First-principles data

crystal	symmetry	method	remark	result
Sc4TiN4	I4/m	DFT-PBEsol	-	density of states within about 0.4 eV of the Fermi energy 0.403 states/eV per atom
α-Ga2O3(0001)–Ta2Co interface	-	r²SCAN with HSE06 band edges	this method failed its lab check	Schottky barrier to the conduction band -0.03 eV; Schottky barrier to the valence band 4.65 eV